First-principles data

VHfN2 [No. 174]
functional: r²SCAN
unit cell volume (Z = 3): 123.1 Å³

Cu2RhIrMo4 [No. 123]
functional: LDA
unit cell volume: 109.4 Å³
number of formula units Z: 1
volume per atom: 13.68 Å³

Si2P2O [Cmc21]
functional: GGA-PBEsol
volume of the conventional unit cell: 360.1 Å³
number of atoms in the cell: 20
volume per atom: 18.00 Å³

HfRe [Pm-3m]
functional: r²SCAN
unit cell volume: 34.70 Å³
number of formula units Z: 1

ordered Sn0.75Ge0.25O2 [No. 12]
functional: MACE-MPA-0 (machine-learned potential)
unit cell volume: 283.3 Å³
number of atoms in the cell: 24

CdSn4SeTe4 [No. 160]
functional: r²SCAN+rVV10
unit cell volume (hexagonal axes, 30 atoms): 894.0 Å³

TiZr2N3 [No. 164]
functional: MACE-MPA-0 (machine-learned potential)
unit-cell volume (Z = 1): 68.18 Å³

Li3AsSSe3 [No. 9]
functional: r²SCAN
cell volume: 617.6 Å³
number of atoms in the cell: 32